Calculated properties

| Formula | Symmetry | Method | Remark | Result |
|---|---|---|---|---|
| Li<sub>2</sub>AgSn<sub>2</sub> | I4<sub>1</sub>/amd, no. 141 | r2SCAN | - | highest phonon energy ħω_max 40 meV |
| CdZn<sub>2</sub>BeTe<sub>4</sub> | P-42m, no. 111 | r2SCAN+rVV10 | - | net magnetization 0.00 μB per atom |
| TiCrNiAl | F-43m, no. 216 | HSE06 | - | maximum local spin moment 3.727 μ_B |
| AgP<sub>3</sub>Se<sub>6</sub> | C2, no. 5 | r2SCAN + SOC | The undoped crystal's own electrons and holes change the coefficient by 10 μV/K or more up to 10¹⁸ per cm³ at 900 K, and the second set's often at heavier doping and lower temperature too. Those values hang on the gap, and on giving electrons and holes the same relaxation time. r2SCAN usually makes a gap too narrow. HSE06 gives these bands a gap of 1.38 eV | ratio of electrical conductivity to relaxation time at 600 K without doping 0.00025 ×10¹⁸ per Ω m s; ratio of electrical conductivity to relaxation time at 900 K without doping 0.013 ×10¹⁸ per Ω m s |